compound & space group & case & theory & remark & result \\
\hline
TlBi$_2$GaO$_6$ & No. 146 & - & r2SCAN & - & distance between the nearest gallium and oxygen atoms 1.96 Å; distance between the nearest thallium and oxygen atoms 2.17 Å; distance between the nearest bismuth and oxygen atoms 2.24 Å \\
Ba4SrFeRu2O12 & P4 & - & r2SCAN+U & - & enthalpy of formation -2.32 eV atom⁻¹ \\
Ag$_2$B$_2$SeS$_3$ & No. 5 & calculated at 300 K & r2SCAN & - & median mean free path of heat-carrying phonons 5.3 nm; v$_{median}$ of heat-carrying phonons 1.7 km/s; median heat-carrier lifetime 4.4 ps \\
ZrCoGa2 & Cmcm & - & r2SCAN & - & shear modulus 77.0 GPa; Young's modulus 197 GPa; Poisson's ratio σ 0.28; density 7.92 g cm⁻³; bulk modulus under hydrostatic loading 149 GPa; universal anisotropic index 0.81 \\
BeGaAlTe$_4$ & No. 82 & (001) in-plane biaxial strain of -0.8% & PET-MAD-S 1.6+D3(BJ) (machine-learned potential) & - & lowest zone-centre optic mode frequency (negative when imaginary) 74.26 cm-1 \\
KCa$_2$BiCl$_8$ & No. 10 & - & r2SCAN + spin-orbit coupling & - & valence-band spin splitting 0.00 meV; linear-in-k valence-band spin-splitting parameter 0.00 eV Å; conduction-electron spin splitting 0.00 meV; k-linear conduction-band spin-splitting coefficient 0.00 eV Å \\
EuIr$_2$P$_2$ & No. 154 & calculated at 300 K & r2SCAN & - & lattice thermal conductivity along the a axis within a single 100 nm grain 2.6 W/(m K); lattice thermal conductivity along the b axis within a single 100 nm grain 2.6 W/(m K); c-axis lattice thermal conductivity of a single 100 nm grain 4.8 W/(m K) \\
titanium nitride (001)–C-terminated molybdenum monocarbide (0001) (tungsten carbide structure) interface & - & - & r2SCAN+rVV10 & - & W$_{sep}$ 4.19 J m⁻²; work of adhesion W$_{ad}$ (at most 2γ_metal) 3.56 J m⁻²; contact angle θ 0 degrees; metal–substrate distance 1.89 Å \\
La$_2$Mn$_3$ZnGe$_4$ & No. 132 & (100) surface & r2SCAN & - & surface energy σ 1.27 J m⁻² \\
zircon-type yttrium vanadate & - & H interstitial defect (H$_\text{i}$) & DD-RSH-CAM & - & zero-phonon line for hole capture in charge state 0 3.23 eV; lattice reorganization energy λ (h⁺ capture, initial q = 0) 1.32 eV; mean phonon energy ħω for hole capture at q = 0 92 meV \\
CuInTeS & I212121 & (011) surface, ending in half a plane of S over Cu & r2SCAN+rVV10 & - & tensile surface stress τ averaged over in-plane directions 0.0 N/m \\
Ca$_2$PdAu & No. 11 & - & r2SCAN & - & hyperbolic bandwidth 0.00 eV; interband ε$_2$ averaged over 800–2500 nm 16 \\
CuCoSiS$_4$ & No. 74 & - & r2SCAN & - & V/N 15.6 A^3/atom \\
Nb$_2$VW$_8$ & No. 12 & - & r2SCAN & - & Re ε$_r$ at 633 nm wavelength -2.3; imaginary part of the dielectric function at 633 nm 24 \\
pyrite-type silicon diarsenide & No. 205 & (201) surface, top layer As, then As & r2SCAN & - & perpendicular relaxation of the outermost arsenic atoms away from the slab's central plane -0.22 Å \\
Ba$_4$In$_2$Te$_2$Se$_5$ & No. 127 & - & r2SCAN+rVV10 & - & average Bader volume of Ba 27.6 Å^3; average Bader volume of In 20.8 Å^3; average Bader volume of Te 45.6 Å^3; average Bader volume of Se 35.3 Å^3 \\
Rh$_9$Ir$_2$Cu & No. 123 & - & r2SCAN & - & V/N 13.7 A^3/atom \\
β-Ge3N4 & P63/m & N on Ge's site, in equilibrium with the phases into which the crystal would decompose & r2SCAN with HSE06 band edges & - & defect formation energy at the valence band maximum (q = +1) 6.81 eV; defect formation energy at the valence band maximum (q = 0) 7.80 eV; defect formation energy at the valence band maximum (q = -1) 9.70 eV; defect formation energy at the valence band maximum (q = -2) 12.38 eV; defect formation energy at the valence band maximum (q = -3) 16.14 eV \\
La$_4$IrSe$_3$ & No. 65 & - & r2SCAN+rVV10 & - & interband ε$_2$ averaged over 800–2500 nm 11 \\
ZnAlAsS & R3m & Zn vacancy & r2SCAN with HSE06 band edges & further charges may be stable & E(1-/2-) - E$_{VBM}$ 1.14 eV; E$_{CBM}$ - E(1-/2-) 1.13 eV \\
Ca$_3$Al$_2$As$_4$ & No. 15 & Si-for-Al substitution (SiAl) & r2SCAN with HSE06 band edges & - & free-to-bound emission linewidth at 300 K (hole capture in charge state 0) 0.29 eV \\
Na2Ca2F7 & P-4m2 & - & r2SCAN & - & enthalpy of formation -3.33 eV atom⁻¹ \\
UO$_2$Cl$_2$ (uranyl dichloride) & No. 62 & calculated at 300 K & r2SCAN & - & isochoric heat capacity per unit volume 1.64 MJ/(m³ K) \\
Ag4MnTe4 & I-42m & - & r2SCAN+rVV10 & - & distance between the nearest silver and tellurium atoms 2.72 Å; distance between the nearest manganese and tellurium atoms 2.77 Å \\